Simulation summary

Calculations on Ti4RhCu in Cmmm, no. 65 with r2SCAN yield a real dielectric function ε1(633 nm) of -2.3 and an imaginary dielectric function ε2(633 nm) of 32.
Calculations on electrons in Mg3Nb2O8 in Cmce with r²SCAN with spin–orbit coupling yield a Seebeck coefficient α for a doping density of 1e+18/cm³ at 900 K of -831 μV K⁻¹, a Seebeck coefficient α for a doping density of 1e+19/cm³ at 900 K of -633 μV K⁻¹, a Seebeck coefficient α for a doping density of 1e+20/cm³ at 900 K of -435 μV K⁻¹ and a Seebeck coefficient α for a doping density of 1e+21/cm³ at 900 K of -241 μV K⁻¹.
With HSE06, we obtain for Zn5Se4S in R3m a smallest HSE06 direct gap between the first and second conduction bands near the band edge (up to 5 eV) of 0.99 eV.
With r²SCAN+rVV10, we obtain for cubic InP(110)/orthorhombic BaPbO3(001) a work of separation of 2.45 J m-2 and a d_min (film–substrate) of 1.58 Å.
With r²SCAN with spin–orbit coupling, we obtain for elemental selenium in C222_1, no. 20 a SOC-induced valence-band spin splitting of 32 meV, a valence-band linear Rashba/Dresselhaus spin-splitting coefficient of 0.43 eV Å and a magnitude of the conduction-band spin splitting of 68 meV.
With r2SCAN, we obtain for ZrPd2In2 in Pmmn, no. 59 an absorption cross section per unit volume of a small sphere in water from 400 to 700 nm of 16 μm²/μm³ and an absorption cross section per unit volume of a small sphere in water from 700 to 1350 nm of 5.6 μm²/μm³.
With r2SCAN, we obtain for VCrSi4 in P2, no. 3 a net magnetization of 0.15 T and a spin polarization at the Fermi level of -71 %.
With r²SCAN shifted to the HSE06 gap, we obtain for Li2HgZnF6 in R3, no. 146 a n(0) of 1.57, an electronic dielectric constant of 2.48, a 589 nm refractive index of 1.59, a zero-frequency electronic birefringence Δn(0) of 0.024, a birefringence at a wavelength of 589 nm of 0.025 and an Abbe coefficient of 50.
Calculations on hole carriers in YSc3O6 in Ia-3, no. 206 with HSE06 with spin–orbit coupling yield a max. power factor/τ (T = 300 K) of 18 ×10¹⁰ W/(m K² s), a max. power factor/τ (T = 600 K) of 29 ×10¹⁰ W/(m K² s) and a max. power factor/τ (T = 900 K) of 33 ×10¹⁰ W/(m K² s).
Calculations on Hf2ZnN in Cmcm, no. 63 with PBEsol yield an E_form of -1.1 eV atom⁻¹.
With r2SCAN, we obtain for Y3MgRu2 in P4/mmm, no. 123 a per-atom electron population of the occupied Y(4d) states of 2.1, a mean energy of the filled yttrium 4d states measured from the Fermi level of -1.78 eV, a per-atom electron population of the occupied Ru(4d) states of 7.5 and a mean energy of the filled ruthenium 4d states measured from the Fermi level of -1.67 eV.
With r2SCAN, we obtain for TlPaGeO5 in C2/c, no. 15 a mean Bader basin volume V_Bader of Tl of 28.8 Å³, a mean Bader basin volume V_Bader of Pa of 15.9 Å³, a mean Bader basin volume V_Bader of Ge of 8.3 Å³ and a mean Bader basin volume V_Bader of O of 16.3 Å³.
Calculations on cubic YN(100)/tetragonal Ca2ZnN2(001) with r²SCAN+rVV10 yield a work of separation of 2.40 J m-2, a d_min (film–substrate) of 2.36 Å and a dipole-induced potential shift at the interface of 1.90 eV.
Calculations on δ-dinickel silicide with r2SCAN yield a phonon contribution to the Helmholtz free energy (T = 50 K) of 45 meV atom⁻¹, a phonon contribution to the Helmholtz free energy (T = 100 K) of 43 meV atom⁻¹, a phonon contribution to the Helmholtz free energy (T = 200 K) of 31 meV atom⁻¹, a phonon contribution to the Helmholtz free energy (T = 298 K) of 9 meV atom⁻¹, a phonon contribution to the Helmholtz free energy (T = 600 K) of -98 meV atom⁻¹ and a phonon contribution to the Helmholtz free energy (T = 1000 K) of -298 meV atom⁻¹.
Calculations on Ba2P7Cl in P2_1/m, no. 11 (for T = 300 K) with r²SCAN+rVV10 yield a third- to second-order force ratio F3/F2 in percent at classical thermal displacements of 17, a % of heat-carrying phonon scattering from 4ph processes of 27 and a coherences' conductivity κC as a percentage of total lattice thermal conductivity of 25.
With r2SCAN, we obtain for Sc2Ag4Zn3 in Fmmm, no. 69 a mean Bader basin volume V_Bader of Sc of 11.9 Å³, a mean Bader basin volume V_Bader of Ag of 20.3 Å³ and a mean Bader basin volume V_Bader of Zn of 16.0 Å³.
With r2SCAN, we obtain for MgNiAl in Imma, no. 74 a mean atomic volume of 15 Å3/atom.
Calculations on BaGaSiH in P3m1, no. 156 with r2SCAN yield a computed Eg^dir of 1.28 eV.
Calculations on perovskite CuSeO3 in Pnma (at 300 K) with r2SCAN yield a single-grain lattice thermal conductivity κl (a axis, 100 nm grain) of 3.5 W/mK, a κL along b in a single 100 nm grain of 5.0 W/mK and an intragrain lattice thermal conductivity along c for a grain size of 100 nm of 3.1 W/mK.
With HSE06 with spin–orbit coupling, we obtain for PdPt3Se8 in R-3m an intrinsic charge-carrier density (ni, 300 K) of 6.7e+18 cm^-3, an intrinsic charge-carrier density (ni, 600 K) of 3e+19 cm^-3 and an intrinsic charge-carrier density (ni, 900 K) of 6.7e+19 cm^-3.
With r2SCAN, we obtain for La2InN in Cmcm, no. 63 an E_form of -1.1 eV atom⁻¹.
With r²SCAN+rVV10, we obtain for SbOSe in C2, no. 5 (for T = 300 K) a median group velocity vg of the heat carriers in the direction of maximum thermal conductivity of 1.4 km s⁻¹ and a τ_median of heat carriers along the axis of largest κ of 6.1 ps.
Calculations on CuAu-I ordered In0.5Ga0.5As in P-4m2, no. 115 with a search for surface states (r²SCAN+rVV10) (remark: may differ on a face or cut of like energy) yield a computed energy depth to which empty surface states extend into the bandgap of 0.00 eV, a computed intrusion of filled surface bands into the bulk gap of 0.01 eV and a computed total in-gap energy width of surface states of 0.01 eV.
Calculations on the (10-10) surface of Y2O2(CN2) in P63/mmc (ending in half a plane of CN2 over YO, from the bulk band edges) with r2SCAN yield a surface electron affinity (EA) of 1.8 eV.
With r2SCAN, we obtain for BaPdIn4 in Pmma, no. 51 an absorptive part of the interband relative permittivity at 0.5 eV of 40, an absorptive part of the interband relative permittivity at 0.75 eV of 40, an absorptive part of the interband relative permittivity at 1 eV of 45, an absorptive part of the interband relative permittivity at 1.25 eV of 41, an absorptive part of the interband relative permittivity at 1.5 eV of 36 and an absorptive part of the interband relative permittivity at 2 eV of 25.
Calculations on Li2GeSSe2 in Cmc21 with HSE06 yield an E_form of -0.9 eV atom⁻¹.
With r2SCAN, we obtain for Zr2ZnSb3 in P-4m2 a mean Bader basin volume V_Bader of Zr of 15.6 Å³, a mean Bader basin volume V_Bader of Zn of 17.1 Å³ and a mean Bader basin volume V_Bader of Sb of 29.1 Å³.
With r²SCAN+rVV10, we obtain for the (01-15) face of CdGaSbTe in R3m, no. 160 (remark: may be polar) a surface formation energy of 0.6 J m-2.
Calculations on Sn2MoO7 in P21 with r²SCAN+rVV10 yield a mean atomic volume of 12 Å3/atom.
With r2SCAN, we obtain for Y6WSe12 in R-3, no. 148 a mean atomic volume of 27 Å3/atom.
With r2SCAN, we obtain for Ti2Rh3Zn2 in C2/m an optical reflectivity R at 450 nm of 52 %, an optical reflectivity R at 550 nm of 49 %, an optical reflectivity R at 633 nm of 51 % and an optical reflectivity R at 650 nm of 51 %.
With r2SCAN, we obtain for Mg5ZrZn6 in Cmmm, no. 65 a shear modulus of 30.0 GPa, a Young's modulus E of 78.1 GPa, a Poisson's ratio ν of 0.30, a crystal density of 4.79 g/cm^3, a K of 65.5 GPa and a universal anisotropy factor AU of 3.1.